Calculated properties

[r²SCAN] Ti3Fe2Rh (P4/mmm): bare plasma frequency ωpl = 4.25 eV, Fermi-surface rms average of vF = 4.71 ×10⁵ m/s, product of resistivity and mean free path = 13.4 ×10⁻¹⁶ Ω m², lowest Drude plasma frequency = 4.20 eV, largest principal plasma frequency = 4.36 eV, resistivity × MFP along the best axis = 13.3 ×10⁻¹⁶ Ω m²
[r²SCAN] NbVFe4 (F-43m): bare plasma frequency ωpl = 3.13 eV, Fermi-surface rms average of vF = 2.30 ×10⁵ m/s, product of resistivity and mean free path = 12.9 ×10⁻¹⁶ Ω m², current spin polarization = 40 %
[r²SCAN] La4NiGa (P2_1/m): bare plasma frequency ωpl = 1.61 eV, Fermi-surface rms average of vF = 2.13 ×10⁵ m/s, product of resistivity and mean free path = 44.3 ×10⁻¹⁶ Ω m², lowest Drude plasma frequency = 1.43 eV, largest principal plasma frequency = 1.86 eV, resistivity × MFP along the best axis = 37.0 ×10⁻¹⁶ Ω m²
[r²SCAN] YScZn4 (Immm): bare plasma frequency ωpl = 4.96 eV, Fermi-surface rms average of vF = 5.56 ×10⁵ m/s, product of resistivity and mean free path = 11.7 ×10⁻¹⁶ Ω m², lowest Drude plasma frequency = 4.41 eV, largest principal plasma frequency = 5.70 eV, resistivity × MFP along the best axis = 8.18 ×10⁻¹⁶ Ω m²
[r²SCAN] Sc3HfPt4 (Pmmm): bare plasma frequency ωpl = 5.72 eV, Fermi-surface rms average of vF = 6.00 ×10⁵ m/s, product of resistivity and mean free path = 9.65 ×10⁻¹⁶ Ω m², lowest Drude plasma frequency = 4.91 eV, largest principal plasma frequency = 6.67 eV, resistivity × MFP along the best axis = 7.57 ×10⁻¹⁶ Ω m²